## Ir1 Zr1 (space group #63)
r2SCAN+SOC results
unit cell volume: 282.7 Å³
number of formula units Z: 8

## GaIn4As3Sb2 (space group R3m)
r2SCAN meta-GGA results
unit cell volume (hexagonal axes): 897.0 Å³
number of formula units Z: 3
volume per atom: 29.90 Å³

## Ge2 P1 (space group #216)
r2SCAN meta-GGA results
unit cell volume (Z = 20): 1314 Å³

## C22H17N (space group C2)
PET-OMAD-S+D3(BJ) (machine-learned potential) results
conventional cell volume (80 atoms): 719.7 Å³
volume per atom: 8.996 Å³

## B4 In1 N1 P4 (space group #160)
r2SCAN meta-GGA results
volume of the unit cell (hexagonal axes): 385.8 Å³
number of formula units Z: 3

## Bi1 Sc2 Se5 (space group #12)
r2SCAN+rVV10 results
unit cell volume (32 atoms): 813.8 Å³

## Ge1 Hf1 O8 Si1 Zr1 (space group #82)
DFT (PBE) results
volume of the conventional unit cell: 248.8 Å³
number of atoms in the cell: 24
volume per atom: 10.37 Å³

## Ir1 Sc1 Sn1 (space group #189)
r2SCAN meta-GGA results
unit cell volume (Z = 3): 169.3 Å³

## TaNbP2 (space group Imm2)
SevenNet-l3i5 (machine-learned potential) results
unit-cell volume (8 atoms): 128.4 Å³
volume per atom: 16.05 Å³

## Pb2HfZrO6 (space group I4mm)
DFT (PBEsol) results
volume of the conventional unit cell: 285.1 Å³
number of atoms in the cell: 20

## calcite-type CoCO<sub>3</sub>
PET-OMat-S (machine-learned potential) results
unit cell volume (hexagonal axes): 290.5 Å³
number of atoms in the cell: 30
volume per atom: 9.684 Å³

## Cd2 Ge1 O6 Si1 (space group #148)
MACE-MPA-0 (machine-learned potential) results
cell volume (hexagonal axes): 303.8 Å³
number of formula units Z: 3